{"compound": "Ni4Sn3Sb", "space_group": "Pmm2", "method": "PBEsol+DMFT", "Sommerfeld constant [mJ/(mol K²)]": 11.296}
{"compound": "PrZr3F15", "space_group": "R3m", "method": "DFT-r2SCAN", "S_vib(50 K) [J/(mol K)]": 49, "S_vib(100 K) [J/(mol K)]": 146, "S_vib(200 K) [J/(mol K)]": 336, "S_vib(298 K) [J/(mol K)]": 486, "S_vib(600 K) [J/(mol K)]": 787, "S_vib(1000 K) [J/(mol K)]": 1022}
{"compound": "Mo2O3", "space_group": "R-3c", "system": "-1% uniaxial strain along [11-20]", "method": "PBEsol+DMFT", "Sommerfeld constant [mJ/(mol K²)]": 1.015}
{"compound": "V2Co2Ir", "space_group": "P4/mbm", "method": "DFT-r2SCAN", "E above hull [meV/atom]": 162, "atomization energy per atom [eV atom⁻¹]": 5.37, "D(EF) [per eV per atom]": 0.76, "Sommerfeld parameter γ from the bare DOS at EF [mJ/(mol K²)]": 9.00, "theoretical density [g/cc]": 11.32, "SOC-corrected formation energy [eV atom⁻¹]": -0.188}
{"compound": "Nb2FeIn", "space_group": "P4/mmm", "method": "DFT-r2SCAN", "E above hull [meV/atom]": 71, "atomization energy per atom [eV atom⁻¹]": 4.98, "D(EF) [per eV per atom]": 0.45, "Sommerfeld parameter γ from the bare DOS at EF [mJ/(mol K²)]": 4.24, "theoretical density [g/cc]": 8.66}
{"compound": "Sr3LaTi4N8", "space_group": "Cmm2", "method": "r2SCAN, harmonic, at constant volume", "harmonic heat capacity at 298 K by r2SCAN [J/(mol K)]": 314}
{"compound": "AgScSnS4", "space_group": "Imma", "method": "DFT-r2SCAN", "Cv (T = 50 K) [J/(mol K)]": 45.5, "Cv (T = 100 K) [J/(mol K)]": 95.9, "Cv (T = 200 K) [J/(mol K)]": 144.9, "Cv (T = 298 K) [J/(mol K)]": 159.6, "Cv (T = 600 K) [J/(mol K)]": 170.8, "Cv (T = 1000 K) [J/(mol K)]": 172.9}
{"compound": "Sc8Co2In", "space_group": "Imm2", "method": "DFT-r2SCAN", "E above hull [meV/atom]": 60, "atomization energy per atom [eV atom⁻¹]": 4.19, "D(EF) [per eV per atom]": 0.53, "Sommerfeld parameter γ from the bare DOS at EF [mJ/(mol K²)]": 13.9, "theoretical density [g/cc]": 4.29}